Calculated properties

crystal; space group; system; theory; remark; calculated band gap [eV]; expt.
InN; -; +2.4% uniaxial strain parallel to [11-20]; r²SCAN; doubtful: so small a gap may close between the k-points; 0.06; unstrained InN (wurtzite, P63mc): band gap = 0.7 eV (298 K, approximate)
Hg2CdCl4; No. 12; -; HSE06+D3; -; 3.56; -